First-principles data

At the r²SCAN level, BaRhIrGa₂ in I-4m2, tetragonal shows an unscreened Drude plasma energy of 2.46 eV, a minimum unscreened plasma energy over polarizations of 2.27 eV, a lowest plasmon energy of 11.99 eV, a LSPR quality factor −ε′/ε″ (λ = 633 nm) of 0.11, an α_s (opaque sample) of 44 % and a luminous transmittance of a 10 nm thick film of 29 %.
At the r²SCAN level, SrNiGe in P213 shows an unscreened Drude plasma energy of 2.46 eV, a lowest plasmon energy of 12.66 eV, a LSPR quality factor −ε′/ε″ (λ = 633 nm) of 0.06, an α_s (opaque sample) of 46 %, a luminous transmittance of a 10 nm thick film of 27 % and an interband ε_2 averaged over 800–2500 nm of 29.
At the r²SCAN level, Ca3Ag6Sn5 in Immm shows an unscreened Drude plasma energy of 4.24 eV, a minimum unscreened plasma energy over polarizations of 3.33 eV, a lowest plasmon energy of 11.30 eV, a LSPR quality factor −ε′/ε″ (λ = 633 nm) of 0.02, an α_s (opaque sample) of 43 % and a luminous transmittance of a 10 nm thick film of 23 %.
According to r²SCAN, CaRh₄As₂ in P4₂/mnm, tetragonal has an unscreened Drude plasma energy of 4.02 eV, a minimum unscreened plasma energy over polarizations of 2.96 eV, a lowest plasmon energy of 15.99 eV, a LSPR quality factor −ε′/ε″ (λ = 633 nm) of 0.27, an α_s (opaque sample) of 38 % and a luminous transmittance of a 10 nm thick film of 20 %.
According to r²SCAN, HfFe₂P₂ in P-3m1, trigonal has an unscreened Drude plasma energy of 2.74 eV, a lowest plasmon energy of 8.31 eV, an α_s (opaque sample) of 48 %, a luminous transmittance of a 10 nm thick film of 32 % and an interband ε_2 averaged over 800–2500 nm of 33.
At the r²SCAN level, ScGeO in P4/nmm, tetragonal shows an unscreened Drude plasma energy of 6.60 eV, a minimum unscreened plasma energy over polarizations of 0.95 eV, a lowest plasmon energy of 14.36 eV, a LSPR quality factor −ε′/ε″ (λ = 633 nm) of 0.39 and an α_s (opaque sample) of 40 %.
According to r²SCAN, RuRhPt₂ in I-4m2, tetragonal has an unscreened Drude plasma energy of 6.90 eV, a minimum unscreened plasma energy over polarizations of 5.29 eV, a LSPR quality factor −ε′/ε″ (λ = 633 nm) of 0.92, an α_s (opaque sample) of 19 %, a luminous transmittance of a 10 nm thick film of 10 % and an energy width ΔE of the hyperbolic window of 0.00 eV.
According to r²SCAN, AcNiZn₂ in Cmcm, orthorhombic has an unscreened Drude plasma energy of 4.13 eV, a minimum unscreened plasma energy over polarizations of 3.05 eV, a lowest plasmon energy of 11.30 eV, a LSPR quality factor −ε′/ε″ (λ = 633 nm) of 0.23, an α_s (opaque sample) of 37 % and a luminous transmittance of a 10 nm thick film of 23 %.
At the r²SCAN level, YPt₂Zn₃ in P6/mmm, hexagonal shows an unscreened Drude plasma energy of 6.36 eV, a minimum unscreened plasma energy over polarizations of 5.16 eV, a lowest plasmon energy of 7.43 eV, a LSPR quality factor −ε′/ε″ (λ = 633 nm) of 1.4, an α_s (opaque sample) of 32 % and a luminous transmittance of a 10 nm thick film of 49 %.
At the r²SCAN level, NdAuGe in P6₃mc, hexagonal shows an unscreened Drude plasma energy of 2.07 eV, a minimum unscreened plasma energy over polarizations of 1.46 eV, a lowest plasmon energy of 13.08 eV, a LSPR quality factor −ε′/ε″ (λ = 633 nm) of 0.31, an α_s (opaque sample) of 45 % and a luminous transmittance of a 10 nm thick film of 27 %.
At the r²SCAN level, La₂Ir₃PdGa₄ in P-4m2, tetragonal shows an unscreened Drude plasma energy of 3.80 eV, a minimum unscreened plasma energy over polarizations of 2.70 eV, a lowest plasmon energy of 13.38 eV, an α_s (opaque sample) of 40 %, a luminous transmittance of a 10 nm thick film of 24 % and an energy width ΔE of the hyperbolic window of 0.00 eV.
At the r²SCAN level, V6CrAl in Pm-3 shows an unscreened Drude plasma energy of 2.71 eV, a lowest plasmon energy of 20.24 eV, a LSPR quality factor −ε′/ε″ (λ = 633 nm) of 0.22, an α_s (opaque sample) of 35 %, a luminous transmittance of a 10 nm thick film of 16 % and an interband ε_2 averaged over 800–2500 nm of 65.
According to r²SCAN, SrPd₄BiAs₂ in P4/mmm, tetragonal has an unscreened Drude plasma energy of 4.60 eV, a minimum unscreened plasma energy over polarizations of 4.16 eV, a lowest plasmon energy of 13.10 eV, a LSPR quality factor −ε′/ε″ (λ = 633 nm) of 0.16, an α_s (opaque sample) of 44 % and a luminous transmittance of a 10 nm thick film of 40 %.
According to r²SCAN, Ti₄Fe in I4/mmm, tetragonal has an unscreened Drude plasma energy of 3.38 eV, a minimum unscreened plasma energy over polarizations of 2.33 eV, a lowest plasmon energy of 9.37 eV, an α_s (opaque sample) of 42 %, a luminous transmittance of a 10 nm thick film of 18 % and an energy width ΔE of the hyperbolic window of 0.00 eV.
According to r²SCAN, TiFe6Al in P4/mmm has an unscreened Drude plasma energy of 3.54 eV, a minimum unscreened plasma energy over polarizations of 3.11 eV, a lowest plasmon energy of 18.17 eV, a LSPR quality factor −ε′/ε″ (λ = 633 nm) of 0.15, an α_s (opaque sample) of 39 % and a luminous transmittance of a 10 nm thick film of 20 %.
At the r²SCAN level, Sc2PtZn in P4/mmm shows an unscreened Drude plasma energy of 5.04 eV, a minimum unscreened plasma energy over polarizations of 4.20 eV, a lowest plasmon energy of 12.77 eV, a LSPR quality factor −ε′/ε″ (λ = 633 nm) of 0.46, an α_s (opaque sample) of 42 % and a luminous transmittance of a 10 nm thick film of 44 %.